Simulation summary

## Hf4ZrSTe9, freestanding sheet
HSE06 hybrid DFT results
calculated HOMO-LUMO gap: 0.000 eV

## SnGe11 (P-4m2), B incorporated on the Ge sublattice (site 1 of 6), 1/44 substitution
r2SCAN meta-GGA results
calculated HOMO-LUMO gap: 0.000 eV

## SnSi5 (P1), neutral missing Si atom (site 6 of 10), 36 atoms/cell
DFT (PBEsol) results
calculated HOMO-LUMO gap: 0.000 eV

## Al5Sb3Te3 (Pm), P incorporated on the Te sublattice (2-fold site), 1/9 substitution
DFT (PBEsol) results
calculated HOMO-LUMO gap: 0.229 eV

## In3GaSe4 (P-1), Cd incorporated on the In sublattice (site 3 of 3), 1/12 substitution
DFT-LDA results
calculated HOMO-LUMO gap: 0.000 eV

## SrHfO3 (Cmcm), Ru incorporated on the Sr sublattice (4-fold site), 1/8 substitution
DSH results
calculated HOMO-LUMO gap: 3.663 eV
total spin magnetic moment of the cell: 2 Bohr magnetons
largest atomic spin magnetic moment: 1.483 Bohr magnetons

## Pb4SnSe2Te3 (Fmm2)
DFT (PBEsol) results
calculated HOMO-LUMO gap: 0.000 eV

## Cd3ZnO4 (Pmn2_1), Au incorporated on the Zn sublattice, 1/4 substitution
r2SCAN meta-GGA results
calculated HOMO-LUMO gap: 0.000 eV

## HfTiO4 (P-421m), N substituting for O (next to 2 Hf and 1 Ti), 1 in 16
B3LYP results
calculated HOMO-LUMO gap: 2.469 eV
total spin magnetic moment of the cell: 1 Bohr magnetons
largest atomic spin magnetic moment: 0.541 Bohr magnetons

## InSb (P3m1), Bi incorporated on the Sb sublattice, 1/18 substitution
TM results
calculated HOMO-LUMO gap: 0.000 eV